Calculated properties

The (011) face of Pr4Mg5Ge6 (Cmc2_1) was studied in r2SCAN meta-GGA, where its surface energy equals 0.97 J/m². Within r2SCAN meta-GGA, the (20-21) face of GdAgGe (P-62m) is found to have a surface energy of 1.23 J/m². The (111) surface of CaAg10Zn2 (Fmmm) was studied in r2SCAN meta-GGA, where its surface energy equals 0.92 J/m². The (101) face of HfTa5Nb6 (Immm) was studied in r2SCAN meta-GGA, where its surface energy equals 2.40 J/m².